Calculated properties

Within r²SCAN, tetragonal ZrIr5Al4 [P4/mmm] is found to have an energy above hull of 0.0 meV/atom, a cohesive energy of 6.61 eV/atom, a states at Fermi level of 0.21 per eV per atom, an unenhanced Sommerfeld coefficient of 4.9 mJ/(mol K²), a density of 13.54 g/cm³ and a formation energy with spin-orbit coupling of -1.014 eV/atom.
Within r²SCAN, trigonal YAg2InO4 [P-3m1] is found to have a vibrational entropy (50 K) of 32.0 J/(mol K), a vibrational entropy (100 K) of 77.6 J/(mol K), a vibrational entropy (200 K) of 155.2 J/(mol K), a vibrational entropy (298 K) of 216.0 J/(mol K), a vibrational entropy (600 K) of 341.6 J/(mol K) and a vibrational entropy (1000 K) of 440.0 J/(mol K).
Hf3TiO8 [P-1] was studied in r²SCAN, where its static bulk modulus equals 182 GPa, its bulk modulus at 0 K equals 175 GPa, its bulk modulus at 300 K equals 160 GPa, its heat capacity at constant pressure at 300 K equals 228 J/(mol K) and its specific heat at 300 K equals 0.321 J/(g K).
cubic PdSn2 [Fm-3m] was studied in GGA-PBEsol, where its mean linear thermal expansion coefficient at 300 K equals 13.38 10⁻⁶/K, its mean Grüneisen parameter at 300 K equals 2.020, its heat capacity at constant pressure at 300 K equals 75.51 J/(mol K) and its entropy at 298.15 K equals 126.99 J/(mol K).
Within r²SCAN, hexagonal NaBaPdH3 [P63/mmc] is found to have a vibrational entropy (50 K) of 26.4 J/(mol K), a vibrational entropy (100 K) of 64.2 J/(mol K), a vibrational entropy (200 K) of 120.6 J/(mol K), a vibrational entropy (298 K) of 161.4 J/(mol K), a vibrational entropy (600 K) of 244.8 J/(mol K) and a vibrational entropy (1000 K) of 313.8 J/(mol K).
tetragonal VRhPtZn [P4mm] was studied in r²SCAN, where its energy above hull equals 34 meV/atom, its cohesive energy equals 4.88 eV/atom, its states at Fermi level equals 0.39 per eV per atom, its unenhanced Sommerfeld coefficient equals 3.64 mJ/(mol K²), its density equals 12.41 g/cm³ and its formation energy with spin-orbit coupling equals -0.555 eV/atom.
cubic Hf4BN3 [Pm-3m] was studied in PET-OMAD-S (machine-learned potential), where its lowest optical phonon at the zone centre (negative if imaginary) equals 138.6 cm⁻¹, its mean linear thermal expansion coefficient at 300 K equals 6.766 10⁻⁶/K, its mean Grüneisen parameter at 300 K equals 1.761, its heat capacity at constant pressure at 300 K equals 157.04 J/(mol K) and its entropy at 298.15 K equals 172.16 J/(mol K).
higher manganese silicide Mn4Si7 was studied in r²SCAN, where its isochoric heat capacity (50 K) equals 20 J/(mol K), its isochoric heat capacity (100 K) equals 79 J/(mol K), its isochoric heat capacity (200 K) equals 179 J/(mol K), its isochoric heat capacity (298 K) equals 223 J/(mol K), its isochoric heat capacity (600 K) equals 260 J/(mol K) and its isochoric heat capacity (1000 K) equals 270 J/(mol K).